Q: What does PBEsol+DMFT give for Nb2Y5O12 in C2/m, no. 12?
A: The Sommerfeld coefficient γ is 4.22 mJ/(mol K²).

Task: estimate the PBEsol+DMFT result for SnAuNi2 in Fm-3m, no. 225.
Answer: Sommerfeld coefficient γ 6.088 mJ/(mol K²)

Task: estimate the r2SCAN+U result for Mn4SiO7 in P63.
Answer: vibrational entropy at 50 K 10 J/(mol K), vibrational entropy at 100 K 48 J/(mol K), vibrational entropy at 200 K 139 J/(mol K), vibrational entropy at 298 K 218 J/(mol K), vibrational entropy at 600 K 395 J/(mol K) and vibrational entropy at 1000 K 539 J/(mol K)

Q: What does DFT-r2SCAN give for Ga3Au2Ba in P6/mmm, no. 191?
A: The energy above hull (E_hull) is 100 meV/atom, the crystal binding energy relative to isolated atoms is 3.36 eV atom⁻¹, the density of states at the Fermi level is 0.37 per eV per atom, the γ_band is 5.22 mJ/(mol K²), the calculated density is 9.57 g/cc and the E_form (SOC) is -0.459 eV atom⁻¹.

Q: What does r2SCAN+rVV10 give for non-crystalline 50GeO2-50SiO2 (mol%) (remark: a learned potential made the glass)?
A: The S_vib at room temperature is 2.01 k_B per atom and the ZPE is 92.1 meV/atom.

Task: estimate the DFT-r2SCAN result for Hf9Mo4Si in P63/mmc.
Answer: energy above hull (E_hull) 9 meV/atom, crystal binding energy relative to isolated atoms 6.26 eV atom⁻¹, density of states at the Fermi level 0.60 per eV per atom, γ_band 19.9 mJ/(mol K²), calculated density 12 g/cc and E_form (SOC) -0.235 eV atom⁻¹

Task: estimate the PBEsol+DMFT result for Ni6BSn2 in Fm-3m, no. 225.
Answer: Sommerfeld coefficient γ 14.814 mJ/(mol K²)

Q: What does PBEsol+DMFT give for Al4Fe3Mn2 in P-3m1, no. 164 (at 12 GPa)?
A: The Sommerfeld coefficient γ is 131.94 mJ/(mol K²).